First-principles data

tetragonal LaCuAlGe2 (lanthanum copper aluminum germanide) in I-4m2, no. 119 / r²SCAN / states at the Fermi level: 0.39 per eV per atom
cubic Hf-Mn compound HfMn in Pm-3m, no. 221 / r²SCAN / magnetic moment: 1.2 μB/atom
orthorhombic Rb2CuCl4 (rubidium copper chloride) in Cmce, no. 64 / r2SCAN0 / bulk modulus: 19 GPa
YCrTiO5 in Pbam / r2SCAN+U / nearest neighbours (Ti–O): 1.77 Å / nearest neighbours (Cr–O): 1.95 Å / nearest neighbours (Y–O): 2.31 Å
orthorhombic AgBi2SnS5 (silver bismuth tin sulfide) in Cmc2_1, no. 36 / r2SCAN+rVV10 / field gradient Vzz (Ag): -10.6 ×10²¹ V/m² / field gradient's asymmetry (Ag): 0.43 / field gradient Vzz (Sn): -1.09 ×10²¹ V/m² / field gradient's asymmetry (Sn): 0.30
monoclinic C11H16O2S5 in P2_1, no. 4 / r2SCAN+rVV10 / electron density of states mass: 11 m_e / effective density of conduction states at 300 K: 9.3e+20 per cm³ / distance to the next conduction band: 0.00 eV / hole mass: 9.0 m_e / hole density of states mass: 8.5 m_e / effective density of valence states at 300 K: 6.2e+20 per cm³
orthorhombic Li4FeN2 (lithium iron nitride) in Immm, no. 71 / r²SCAN (remark: doubtful: this method may have relaxed the cell to another structure than the given one) / lattice constant a: 3.402 Å / lattice constant b: 5.102 Å / lattice constant c: 9.988 Å / density: 2.139 g/cm³ / mean distance to the nearest neighbour: 1.924 Å
Co2B (110) (I4/mcm) on Dy (0001) (P6_3/mmc) / r2SCAN+rVV10 / work of separation: 4.38 J/m² / shortest distance across: 2.48 Å / contact potential: 1.18 eV